Computed values

Mn3FePt12 [P4/mmm] by r²SCAN → absolute value of the spin moment μ$_{S}$ at the Mn site (SOC included) 4.05 μB, absolute value of the spin moment μ$_{S}$ at the Fe site (SOC included) 3.56 μB, net spin magnetisation including spin-orbit coupling 18.06 μB per formula unit
ZnIrRhNb [F$\bar{4}$3m, No. 216] by r²SCAN → absolute value of the spin moment μ$_{S}$ at the Rh site (SOC included) 0.38 μB, absolute value of the spin moment μ$_{S}$ at the Ir site (SOC included) 0.18 μB, net spin magnetisation including spin-orbit coupling 0.67 μB per formula unit
NpPbK$_{2}$O$_{6}$ [Fm$\bar{3}$m, No. 225] by r²SCAN → absolute value of the spin moment μ$_{S}$ at the Np site (SOC included) 0.95 μB
KPuTe4 [P4/nbm] by r²SCAN+rVV10 → absolute value of the spin moment μ$_{S}$ at the Pu site (SOC included) 4.80 μB
Eu$_{2}$Sr$_{2}$SbAsO [I4mm, No. 107] by r²SCAN+rVV10 → absolute value of the spin moment μ$_{S}$ at the Eu site (SOC included) 6.59 μB, net spin magnetisation including spin-orbit coupling 13.96 μB per formula unit
Pt$_{6}$ThCe [P4/mmm, No. 123] by r²SCAN → absolute value of the spin moment μ$_{S}$ at the Ce site (SOC included) 0.39 μB
Na3Ni3IO8 [R-3m] by r²SCAN+U → absolute value of the spin moment μ$_{S}$ at the Ni site (SOC included) 1.68 μB, net spin magnetisation including spin-orbit coupling 6.00 μB per formula unit
Cu$_{3}$Pb$_{2}$B$_{4}$O$_{11}$ [P2/c, No. 13] by r²SCAN → absolute value of the spin moment μ$_{S}$ at the Cu site (SOC included) 0.66 μB
Pa$_{2}$F$_{9}$ [I$\bar{4}$3m, No. 217] by r²SCAN → absolute value of the spin moment μ$_{S}$ at the Pa site (SOC included) 0.31 μB
TaCoRh [P63/mmc] by r²SCAN → absolute value of the spin moment μ$_{S}$ at the Co site (SOC included) 0.90 μB
NpFeRb$_{2}$O$_{6}$ [Fm$\bar{3}$m, No. 225] by r²SCAN+U → absolute value of the spin moment μ$_{S}$ at the Fe site (SOC included) 4.00 μB
Cs2USe2Br2 [I4/mmm] by r²SCAN+rVV10 → absolute value of the spin moment μ$_{S}$ at the U site (SOC included) 1.83 μB
AmLa$_{4}$N$_{5}$ [I4, No. 79] by r²SCAN → absolute value of the spin moment μ$_{S}$ at the Am site (SOC included) 5.05 μB
MnHg$_{3}$Te$_{4}$ [P$\bar{4}$3m, No. 215] by r²SCAN+rVV10 → absolute value of the spin moment μ$_{S}$ at the Mn site (SOC included) 4.34 μB
TlMnUS3 [Cmcm] by r²SCAN → absolute value of the spin moment μ$_{S}$ at the Mn site (SOC included) 3.86 μB, absolute value of the spin moment μ$_{S}$ at the U site (SOC included) 2.12 μB
Co$_{5}$Mg$_{4}$Te$_{3}$O$_{18}$ [C2/c, No. 15] by r²SCAN+U → absolute value of the spin moment μ$_{S}$ at the Co site (SOC included) 2.55 μB
Au$_{12}$Pd$_{3}$V [P4/mmm, No. 123] by r²SCAN → absolute value of the spin moment μ$_{S}$ at the V site (SOC included) 2.54 μB
Zn$_{3}$Au$_{4}$Mn [I4/mmm, No. 139] by r²SCAN → absolute value of the spin moment μ$_{S}$ at the Mn site (SOC included) 4.16 μB, net spin magnetisation including spin-orbit coupling 4.34 μB per formula unit
PbAg$_{6}$F$_{12}$ [R$\bar{3}$, No. 148] by r²SCAN → absolute value of the spin moment μ$_{S}$ at the Ag site (SOC included) 0.22 μB, net spin magnetisation including spin-orbit coupling 1.94 μB per formula unit
PuMgF$_{6}$ [C2/m, No. 12] by r²SCAN+U → absolute value of the spin moment μ$_{S}$ at the Pu site (SOC included) 3.35 μB, net spin magnetisation including spin-orbit coupling 3.84 μB per formula unit
MnBiSr$_{2}$S$_{5}$ [Cmc2$_{1}$, No. 36] by r²SCAN → absolute value of the spin moment μ$_{S}$ at the Mn site (SOC included) 3.46 μB
Pu$_{2}$ZnCa$_{3}$N$_{6}$ [C2/m, No. 12] by r²SCAN → absolute value of the spin moment μ$_{S}$ at the Pu site (SOC included) 2.48 μB
TiLaTeO$_{6}$ [P$\bar{3}$1c, No. 163] by r²SCAN → absolute value of the spin moment μ$_{S}$ at the Ti site (SOC included) 0.20 μB
NiRh12Ir3 [P4/mmm] by r²SCAN → absolute value of the spin moment μ$_{S}$ at the Ni site (SOC included) 0.91 μB, net spin magnetisation including spin-orbit coupling 2.19 μB per formula unit